DFT results

Fe$_5$B$_2$ (space group Cmmm) by r2SCAN meta-GGA -> E$_{hull}$ 21 meV atom⁻¹, crystal binding energy relative to isolated atoms 5.29 eV per atom, Fermi-level density of states 0.35 per eV per atom, bare Sommerfeld coefficient 5.81 mJ/(mol K²), mass density 7.34 g/cm^3
Sr$_2$MgAg$_4$Zn$_3$ (space group P$\bar{4}$m2) by r2SCAN meta-GGA -> E$_{hull}$ 51 meV atom⁻¹, crystal binding energy relative to isolated atoms 2.33 eV per atom, Fermi-level density of states 0.44 per eV per atom, bare Sommerfeld coefficient 10.5 mJ/(mol K²), mass density 6.15 g/cm^3